r²SCAN+rVV10 shifted to the HSE06 gap predicts that LaAuTe2 (Pm, no. 6) has a refractive index at 589 nm for light polarized along a of 3.70, a nb(589 nm) of 4.36 and a RI (λ = 589 nm, ⊥ ab plane) of 4.61.
r²SCAN+rVV10 gives Tl3CeSb2Se6 (C2/m) a magnetization of 0.033 T.
r²SCAN+rVV10 gives CsBa2PaS5 (Immm) a 5p orbital population per Cs atom (occupied states) of 6.0, a barycentre of the filled part of the Cs 5p band referenced to the valence band edge Ev of -7.74 eV, a 5p orbital population per Ba atom (occupied states) of 6.0, a barycentre of the filled part of the Ba 5p band referenced to the valence band edge Ev of -12.18 eV, a 6d orbital population per Pa atom (occupied states) of 2.9 and a 5f orbital population per Pa atom (occupied states) of 1.7.
r²SCAN+rVV10 predicts that Cs2SnBr4Cl2 (C2/m) has a conduction-band density-of-states effective mass of 0.79 m0, a 300 K effective density of conduction-band states NC of 1.8e+19 per cm³, an E_CB2 − E_CB1 of 3.46 eV, a hole effective mass mh* of 1.9 m0, a mdh* of 7.4 m0 and a Nv at 300 K of 5e+20 per cm³.